According to HSE06+SOC, conduction electrons in iridarsenite (IrAs₂) (space group P2₁/c, #14) has a highest power factor normalised by the relaxation time at 300 K of 15 ×10¹⁰ W/(m K² s), a highest power factor normalised by the relaxation time at 600 K of 43 ×10¹⁰ W/(m K² s) and a highest power factor normalised by the relaxation time at 900 K of 67 ×10¹⁰ W/(m K² s).
At the r2SCAN+rVV10 level, the orthorhombic MgZn₂S₃ (1 0 0) surface (space group Cmc2₁, #36) shows a surface semi-local DFT electron affinity (EA) of 3.42 eV and a surface ionisation potential from a semi-local functional of 6.67 eV.